Computed values

Compound, Symmetry, Case, Functional, Remark, Result
HgCd2S3, Cmc21, "N-for-S substitution, 8b site (0.17, 0.34, 0.12), under growth conditions most favorable to the defect", r2SCAN+rVV10 with HSE06 band edges, -, E_form at the VBM (q = +2) 3.83 eV; E_form at the VBM (q = -1) 4.85 eV
stannite Cu2ZnGeS4, I-42m, "Mg-for-Cu substitution, in the growth limit that most favours this defect", r2SCAN with HSE06 band edges, further charges may be stable, E_form at the VBM (q = +1) 0.06 eV
SrB2O4, Pbcn, "H interstitial, in the growth limit that most favours this defect", r2SCAN with HSE06 band edges, -, E_form at the VBM (q = +1) -1.96 eV; E_form at the VBM (q = -1) 5.96 eV
Tl3VSe4, I-43m, "interstitial H, in the growth that favours it most", r2SCAN+rVV10 with HSE06 band edges, -, E_form at the VBM (q = +1) 0.25 eV; E_form at the VBM (q = 0) 1.63 eV; E_form at the VBM (q = -1) 3.62 eV